[PBEsol] BaSrFe2S6 [Fm-3m]: cell volume V (40 atoms) = 778.7 Å³
[LDA] NbSSe [P6_3mc]: cell volume V (Z = 2) = 117.7 Å³
[r2SCAN] Zr3SnC2 [P6_3/mmc]: unit cell volume = 197.2 Å³, number of formula units Z = 2, volume per atom = 16.43 Å³
[revTPSS] magnesite (MgCO3): unit-cell volume (hexagonal axes) = 282.0 Å³, number of formula units Z = 6
[PET-MAD-S 1.6 (machine-learned potential)] Cd3Se2Te [Immm]: unit cell volume (12 atoms) = 296.7 Å³
[r²SCAN+rVV10] lautite (CuAsS) [Pnma]: unit-cell volume = 228.0 Å³, number of formula units Z = 4, volume per atom = 19.00 Å³
[PBE+D3] Ga4P2AsSb [Cm]: unit cell volume = 379.3 Å³, number of atoms in the cell = 16
[LDA] GaN [P6_3/mmc]: conventional cell volume (4 atoms) = 58.91 Å³
[r2SCAN] W7Re2B4C7 [Pmm2]: unit-cell volume = 400.8 Å³, number of atoms in the cell = 40
[PBEsol] Ag2ZnSiO4 [Pc]: cell volume V = 204.2 Å³, number of atoms in the cell = 16, volume per atom = 12.77 Å³
[r2SCAN] GeSiO4 [I-4]: cell volume = 183.4 Å³, number of formula units Z = 2, volume per atom = 15.28 Å³
[SCAN] zincblende HgSe [F-43m]: unit cell volume (Z = 4) = 233.0 Å³, volume per atom = 29.13 Å³
[PBEsol] Cd4ZnSe2Te3 [R3m]: volume of the conventional unit cell (hexagonal axes) = 914.8 Å³, number of atoms in the cell = 30, volume per atom = 30.49 Å³
[HSE06] Zr2Ag3Ge [Pmm2]: unit cell volume (6 atoms) = 111.0 Å³, volume per atom = 18.50 Å³
[LAK] Al6AsN5 [P31m]: cell volume V = 144.2 Å³, number of atoms in the cell = 12
[r2SCAN] TiV2CN2 [Cm]: cell volume (Z = 2) = 109.7 Å³
[r²SCAN+rVV10] LiAuBr2 [R-3m]: conventional cell volume (hexagonal axes) = 301.3 Å³, number of atoms in the cell = 12
[MACE-MPA-0 (machine-learned potential)] Ca3Ni7Si2 [R-3m]: unit cell volume (hexagonal axes, Z = 3) = 539.2 Å³, volume per atom = 14.98 Å³
[PBE] D022 MoAl3: cell volume = 121.4 Å³, number of atoms in the cell = 8, volume per atom = 15.18 Å³
[PBEsol] RhPtAgAl [F-43m]: unit-cell volume (16 atoms) = 237.9 Å³
[LDA] HSbSe2 [C2/m]: unit cell volume (16 atoms) = 342.6 Å³
[r2SCAN] powellite (CaMoO4): cell volume V = 310.9 Å³, number of atoms in the cell = 24, volume per atom = 12.95 Å³
[r2SCAN] LuGe2 [Cmcm]: cell volume (Z = 4) = 239.5 Å³
[LDA] zinc-blende TiC [F-43m]: cell volume V (8 atoms) = 99.93 Å³